* LuZrBi (#129): DFT-HSE06 unit-cell volume 154.2 Å³, number of formula units Z 2, volume per atom 25.69 Å³
* Ag₂NaAsSe₄ (#82): SevenNet-0 (machine-learned potential) unit-cell volume 454.9 Å³, number of formula units Z 2
* HfCuZn₆ (#123): SevenNet-0 (machine-learned potential) (remark: doubtful: it relaxed to a cell whose proportions differ from the given one's by over 8%) unit-cell volume 122.4 Å³, number of atoms in the cell 8
* BaSr2Ca2Te5 (C2/m): DFT-r2SCAN unit-cell volume (20 atoms) 736.2 Å³
* HfCuSi (#62): DFT-r2SCAN unit-cell volume (12 atoms) 179.8 Å³
* Y₆Pd₁₆Ga₇ (#225): DFT-r2SCAN unit-cell volume 2010 Å³, number of atoms in the cell 116, volume per atom 17.33 Å³
* TiTaC₂ (#123): PET-MAD-S 1.6 (machine-learned potential) unit-cell volume (Z = 1) 42.71 Å³
* Nb₁₀O₂₃ (#12): DFT-r2SCAN unit-cell volume 910.1 Å³, number of formula units Z 2, volume per atom 13.79 Å³
* CdBa₂Ca₂Pd₃O₈ (#123): MACE-MPA-0 (machine-learned potential) unit-cell volume 258.6 Å³, number of atoms in the cell 16
* graphite (carbon) (#194): r2SCAN+rVV10 unit-cell volume (4 atoms) 34.77 Å³
* B₆N₃AsP₂ (#8): GFN1-xTB (tight binding) unit-cell volume (Z = 2) 216.4 Å³
* LiIn₂GeSb (#160): r2SCAN+rVV10 unit-cell volume (hexagonal axes) 394.5 Å³, number of atoms in the cell 15